Computed values

PET-MAD-S 1.6 (machine-learned potential) predicts that Mo2W2TiHf in Imm2, orthorhombic has a unit cell volume of 210.0 Å³, a number of formula units Z of 2 and a volume per atom of 17.50 Å³.

DFT-r2SCAN gives C14 Al2Zr in P6_3/mmc, hexagonal a cell volume of 211.0 Å³ and a number of formula units Z of 4.

rev-vdW-DF2 predicts that AlCdSbTe in Pmn2_1, orthorhombic has a unit cell volume (Z = 2) of 257.0 Å³.

rSCAN predicts that GaInScN3 in P3m1, trigonal has a conventional cell volume of 66.82 Å³ and a number of atoms in the cell of 6.

DFT-r2SCAN gives Er2MgCdGa6 in Imm2 a unit cell volume of 382.2 Å³ and a number of atoms in the cell of 20.

DFT-PBEsol gives ZnSnAs2 in Amm2 a cell volume (Z = 8) of 803.5 Å³.

DFT-PBEsol gives GaLaO3 in Imma, orthorhombic a unit cell volume (Z = 4) of 234.3 Å³.

DFT-r2SCAN gives Nb2InO6 in C2/m, monoclinic a conventional cell volume of 243.7 Å³ and a number of atoms in the cell of 18.

SevenNet-l3i5 (machine-learned potential) gives baddeleyite-type TiO2 a unit cell volume of 119.2 Å³, a number of atoms in the cell of 12 and a volume per atom of 9.937 Å³.

GAM gives Al2In3N2P3 in R3m, rhombohedral a unit cell volume (hexagonal axes, 30 atoms) of 594.6 Å³ and a volume per atom of 19.82 Å³.

DFT-r2SCAN gives Ti4Ge2N3 in P63/mmc a volume of the unit cell (Z = 2) of 214.6 Å³.

r2SCAN+rVV10 predicts that Y2BiO5 in P21/c has a unit cell volume of 467.2 Å³, a number of atoms in the cell of 32 and a volume per atom of 14.60 Å³.

DFT-PBE gives cubic TiH2 a unit cell volume (Z = 4) of 86.72 Å³.

LDA+SOC predicts that RuIr in P-6m2 has a unit-cell volume of 27.11 Å³ and a number of atoms in the cell of 2.

r2SCAN+rVV10 predicts that GdLa2O4Cl in P4/mmm, tetragonal has a volume of the conventional unit cell of 145.3 Å³ and a number of formula units Z of 1.

SCAN predicts that C15 Bi2Cs has a volume of the conventional unit cell of 909.1 Å³, a number of atoms in the cell of 24 and a volume per atom of 37.88 Å³.